formula; space group; theory; remark; energy of mixing ΔE_mix (reference states: LaTe and PbTe, both in space group Fm3̄m) [meV per atom]
La₃PbTe₄; Pm3̄m, #221; LDA; doubtful; 36.13